Formula	Symmetry	System	Method	Remark	Result
orthorhombic Ca3GaAl	No. 63	-	DFT (r2SCAN)	-	ΔE_hull 81 meV per atom; cohesive energy 2.82 eV/atom; DOS at EF 0.44 per eV per atom; γ_band 5.20 mJ/(mol K²); ρ_calc 2.53 g/cm³
tetragonal Sr2Ag4In3Ga	No. 115	-	DFT (r2SCAN)	-	ΔE_hull 63 meV per atom; cohesive energy 2.82 eV/atom; DOS at EF 0.50 per eV per atom; γ_band 11.7 mJ/(mol K²); ρ_calc 6.90 g/cm³
CoIr4	I4/m	-	r2SCAN, quasi-harmonic to first order, at constant pressure, with the electrons' part, if any	-	Cp(300 K) from r2SCAN 123.5 J/(mol K)
tetragonal Co8Ag	No. 139	-	PBEsol+DMFT	-	linear specific heat coefficient γ 402.93 mJ/(mol K²)
tetragonal Sc2NbAlC	No. 123	-	PBEsol+DMFT	-	linear specific heat coefficient γ 7.305 mJ/(mol K²)
CaZn2Sn2	C2/m	-	DFT (r2SCAN)	-	ΔE_hull 58 meV per atom; cohesive energy 2.62 eV/atom; DOS at EF 0.09 per eV per atom; γ_band 1.00 mJ/(mol K²); ρ_calc 5.78 g/cm³; SOC-corrected formation energy -0.312 eV/atom
tetragonal Nb4VGa3	No. 140	-	DFT (r2SCAN)	-	ΔE_hull 19 meV per atom; cohesive energy 5.27 eV/atom; DOS at EF 0.55 per eV per atom; γ_band 10.32 mJ/(mol K²); ρ_calc 8.08 g/cm³
orthorhombic Ga6Se	No. 53	-	PET-MAD, harmonic, on a structure that the potential relaxed and DFT didn't	-	upper edge divided by lower edge of the lowest-frequency gap in the phonon spectrum computed with a machine-learning force field (1 without a gap) 1.05; vibrational zero-point energy calculated with a machine learning force field 27.6 meV per atom; vibrational entropy at 298 K from a machine-learning potential 263.9 J/(mol K)
tetragonal ScHf2In3	No. 123	-	DFT (r2SCAN)	-	ΔE_hull 1 meV per atom; cohesive energy 4.35 eV/atom; DOS at EF 0.51 per eV per atom; γ_band 7.14 mJ/(mol K²); ρ_calc 9.57 g/cm³; SOC-corrected formation energy -0.359 eV/atom
tetragonal ScRh4Ge6	No. 121	-	DFT (r2SCAN)	-	ΔE_hull 65 meV per atom; cohesive energy 5.00 eV/atom; DOS at EF 0.41 per eV per atom; γ_band 10.6 mJ/(mol K²); ρ_calc 7.88 g/cm³
CuAl with palladium occupying 3 out of 10 copper sites and antimony occupying 2 out of 10 aluminum sites	-	-	DFT (r2SCAN)	it fails the test of stability	volume change vs. the unreacted elements -3.87 %; formation energy (E_form) -0.3084 eV/atom; signed distance to the convex hull of competing phases (negative if stable) 0.1390 eV/atom
orthorhombic Nb2TiMo	No. 35	on the lattice of Nb2WMo	PBEsol+DMFT	-	linear specific heat coefficient γ 14.964 mJ/(mol K²)
tetragonal RbLiCuSe2	No. 119	-	PBEsol+DMFT	-	linear specific heat coefficient γ 7.020 mJ/(mol K²)
hexagonal Zr3RhAl3Ge2	No. 189	-	PBEsol+DMFT	-	linear specific heat coefficient γ 15.210 mJ/(mol K²)
cubic TiTaNb2	No. 216	-	DFT (r2SCAN)	-	minimum optical phonon frequency ω_min at the Γ point (imaginary modes negative) 80.60 cm-1; mean linear thermal expansivity at 300 K 8.494 ppm/°C; Grüneisen coefficient at a temperature of 300 K 1.796; constant-pressure heat capacity at 300 K 101.96 J/(mol K); entropy S at T = 298.15 K 158.64 J/(mol K)
tetragonal TiNi2Si3	No. 139	-	DFT (r2SCAN)	-	ΔE_hull 82 meV per atom; cohesive energy 5.20 eV/atom; DOS at EF 0.40 per eV per atom; γ_band 5.64 mJ/(mol K²); ρ_calc 5.20 g/cm³
tetragonal BaMgAu2Sn	No. 119	-	DFT (r2SCAN)	-	ΔE_hull 57 meV per atom; cohesive energy 3.44 eV/atom; DOS at EF 0.43 per eV per atom; γ_band 5.10 mJ/(mol K²); ρ_calc 8.76 g/cm³; SOC-corrected formation energy -0.684 eV/atom
VGaO2	R-3m	-	PBEsol+DMFT	-	linear specific heat coefficient γ 12.956 mJ/(mol K²)
Sr4ThN4	C2/m	-	DFT (r2SCAN)	-	ΔE_hull 54 meV per atom; cohesive energy 4.59 eV/atom; DOS at EF 0.03 per eV per atom; γ_band 0.63 mJ/(mol K²); ρ_calc 5.51 g/cm³; SOC-corrected formation energy -1.008 eV/atom
cubic Lu3Ni6Si2	No. 229	-	DFT (r2SCAN)	-	ΔE_hull 0.0 meV per atom; cohesive energy 5.25 eV/atom; DOS at EF 0.27 per eV per atom; γ_band 7.0 mJ/(mol K²); ρ_calc 9.78 g/cm³
monoclinic Tl2Zr3S6	No. 12	-	r2SCAN, harmonic, at constant volume	-	r²SCAN-calculated harmonic lattice heat capacity Cv at 298 K 254 J/(mol K)
non-crystalline Ge10Sb11Se79 (at.%)	-	-	r2SCAN+rVV10	a learned potential made the glass	vibrational entropy (300 K) 5.23 k_B per atom; ZPE 24.9 meV per atom
tetragonal CoRu2Ir9	No. 123	-	DFT (r2SCAN)	-	ΔE_hull 9 meV per atom; cohesive energy 6.81 eV/atom; DOS at EF 0.71 per eV per atom; γ_band 20.0 mJ/(mol K²); ρ_calc 19.87 g/cm³; SOC-corrected formation energy -0.034 eV/atom
tetragonal AuCu2GaS4	No. 121	+2% biaxial strain in the (001) plane, other dimensions held	PBEsol+DMFT	-	linear specific heat coefficient γ 16.208 mJ/(mol K²)